Calculated properties

Bi1 O3 V1 (Pm-3m); PBEsol+DMFT (remark: not the ground state); Sommerfeld coefficient: 47.160 mJ/(mol K²)
TiAu2Zn3 (C2/m); r2SCAN; E above hull: 37 meV per atom; energy of cohesion: 2.92 eV per atom; density of states at the Fermi level: 0.35 per eV per atom; bare Sommerfeld coefficient: 4.98 mJ/(mol K²); calculated density: 10.97 g/cc; SOC-corrected formation energy: -0.289 eV per atom
Hf2 Pt5 Rh1 (Pbam); r2SCAN; E above hull: 0.0 meV per atom; energy of cohesion: 6.94 eV per atom; density of states at the Fermi level: 0.44 per eV per atom; bare Sommerfeld coefficient: 8.32 mJ/(mol K²); calculated density: 18.79 g/cc; SOC-corrected formation energy: -1.101 eV per atom
Ir2Cu2Ni (R-3m), on the lattice of Ir2Cu2Pd; PBEsol+DMFT; Sommerfeld coefficient: 15.715 mJ/(mol K²)
Co1 V1(110) slab (Pm-3m), 10.1 Å film; PBEsol+DMFT; Sommerfeld coefficient: 26.42 mJ/(mol K²)
vanadium monoselenide (VSe) (P6$_3$/mmc); r2SCAN; isochoric molar heat capacity at 50 K: 11.0 J/(mol K); isochoric molar heat capacity at 100 K: 29.8 J/(mol K); isochoric molar heat capacity at 200 K: 43.2 J/(mol K); isochoric molar heat capacity at 298 K: 46.8 J/(mol K); isochoric molar heat capacity at 600 K: 49.0 J/(mol K); isochoric molar heat capacity at 1000 K: 49.6 J/(mol K)
La4 Ni1 Te3 (Cmmm); r2SCAN+rVV10; E above hull: 66 meV per atom; energy of cohesion: 5.05 eV per atom; density of states at the Fermi level: 0.68 per eV per atom; bare Sommerfeld coefficient: 12.80 mJ/(mol K²); calculated density: 6.46 g/cc; SOC-corrected formation energy: -1.375 eV per atom
La5 Sb1 Te5 (C2/m); r2SCAN+rVV10; E above hull: 29 meV per atom; energy of cohesion: 5.11 eV per atom; density of states at the Fermi level: 0.37 per eV per atom; bare Sommerfeld coefficient: 9.7 mJ/(mol K²); calculated density: 5.98 g/cc; SOC-corrected formation energy: -1.788 eV per atom
Ni2 Te3 Ti1 (P2$_1$/m); PBEsol+DMFT; Sommerfeld coefficient: 18.624 mJ/(mol K²)
Cl6 Ir1 Sr1 (C2/c); r2SCAN+rVV10; isochoric molar heat capacity at 50 K: 63.2 J/(mol K); isochoric molar heat capacity at 100 K: 121.6 J/(mol K); isochoric molar heat capacity at 200 K: 170.4 J/(mol K); isochoric molar heat capacity at 298 K: 184.8 J/(mol K); isochoric molar heat capacity at 600 K: 196.0 J/(mol K); isochoric molar heat capacity at 1000 K: 198.4 J/(mol K)
N2 Ti3 Zn1 (P6$_3$/mmc); PBEsol+DMFT at 600 K with a fixed double counting; proportion of states on the magnetic ions at the poorer edge of the DMFT band gap, defined as 0 if the gap is absent or set by a broad band: 0.00 %; electronic heat capacity coefficient by DMFT: 5.94 mJ/(mol K²)
HfTi4Bi4 (I4/m); r2SCAN; E above hull: 4 meV per atom; energy of cohesion: 4.06 eV per atom; density of states at the Fermi level: 0.53 per eV per atom; bare Sommerfeld coefficient: 11.16 mJ/(mol K²); calculated density: 9.14 g/cc; SOC-corrected formation energy: -0.220 eV per atom
In1 Pt1 (C2/m); r2SCAN; E above hull: 54 meV per atom; energy of cohesion: 4.61 eV per atom; density of states at the Fermi level: 0.33 per eV per atom; bare Sommerfeld coefficient: 1.54 mJ/(mol K²); calculated density: 13.65 g/cc; SOC-corrected formation energy: -0.537 eV per atom
Mg1 P2 Ru2 (I4/mmm); r2SCAN; E above hull: 0.0 meV per atom; energy of cohesion: 4.94 eV per atom; density of states at the Fermi level: 0.38 per eV per atom; bare Sommerfeld coefficient: 4.55 mJ/(mol K²); calculated density: 6.48 g/cc
RbLuS2 (R-3m); r2SCAN+rVV10; isochoric molar heat capacity at 50 K: 33.2 J/(mol K); isochoric molar heat capacity at 100 K: 64.0 J/(mol K); isochoric molar heat capacity at 200 K: 87.2 J/(mol K); isochoric molar heat capacity at 298 K: 93.6 J/(mol K); isochoric molar heat capacity at 600 K: 98.4 J/(mol K); isochoric molar heat capacity at 1000 K: 99.2 J/(mol K)
TiTaGe (P4/nmm); PBEsol+DMFT; Sommerfeld coefficient: 4.497 mJ/(mol K²)